Simulation summary

With DFT-r2SCAN, we obtain for Sr2Pd2Ga (Immm) a 44 component of the elastic stiffness tensor in Voigt notation of 18.4 GPa, a 55 component of the elastic stiffness tensor in Voigt notation of 18.9 GPa and a 66 component of the elastic stiffness tensor in Voigt notation of 34.7 GPa. With r²SCAN+U, we obtain for CsMoP2O7 (P21/c) a 44 component of the elastic stiffness tensor in Voigt notation of 23.2 GPa, a 55 component of the elastic stiffness tensor in Voigt notation of 26.9 GPa, a 66 component of the elastic stiffness tensor in Voigt notation of 70.8 GPa, a 15 component of the elastic stiffness tensor in Voigt notation of 0.8 GPa, a 25 component of the elastic stiffness tensor in Voigt notation of 2.3 GPa and a 35 component of the elastic stiffness tensor in Voigt notation of 6.6 GPa. Calculations on Mg4Te3S (Pmn21) with r²SCAN+rVV10 yield a 44 component of the elastic stiffness tensor in Voigt notation of 12.6 GPa, a 55 component of the elastic stiffness tensor in Voigt notation of 12.8 GPa and a 66 component of the elastic stiffness tensor in Voigt notation of 13.5 GPa. With r²SCAN+rVV10, we obtain for NaVO2(IO3)2·H2O (P2_1) a 46 component of the elastic stiffness tensor in Voigt notation of 0.8 GPa. With DFT-r2SCAN, we obtain for SrSn2 (R-3m) a 11 component of the elastic stiffness tensor in Voigt notation of 72.3 GPa, a 12 component of the elastic stiffness tensor in Voigt notation of 20.8 GPa, a 13 component of the elastic stiffness tensor in Voigt notation of 19.2 GPa, a 33 component of the elastic stiffness tensor in Voigt notation of 80.2 GPa, a 44 component of the elastic stiffness tensor in Voigt notation of 29.0 GPa and a 14 component of the elastic stiffness tensor in Voigt notation of 4.0 GPa. With r²SCAN+rVV10, we obtain for rock-salt BaSe a 11 component of the elastic stiffness tensor in Voigt notation of 95.4 GPa, a 12 component of the elastic stiffness tensor in Voigt notation of 13.4 GPa and a 44 component of the elastic stiffness tensor in Voigt notation of 16.0 GPa. With r²SCAN+U, we obtain for MgV4O8 (C2) a 11 component of the elastic stiffness tensor in Voigt notation of 216 GPa, a 12 component of the elastic stiffness tensor in Voigt notation of 114 GPa, a 13 component of the elastic stiffness tensor in Voigt notation of 103 GPa, a 22 component of the elastic stiffness tensor in Voigt notation of 168 GPa, a 23 component of the elastic stiffness tensor in Voigt notation of 94.0 GPa and a 33 component of the elastic stiffness tensor in Voigt notation of 200 GPa. With DFT-r2SCAN, we obtain for RuIr3Ga4 (Pmmm) a 44 component of the elastic stiffness tensor in Voigt notation of 115 GPa, a 55 component of the elastic stiffness tensor in Voigt notation of 89.7 GPa and a 66 component of the elastic stiffness tensor in Voigt notation of 93.4 GPa.